DFT results

* cubic Al3Cu8SbTi4 (Pm-3m): r²SCAN shear modulus 52 GPa, Young's modulus 139 GPa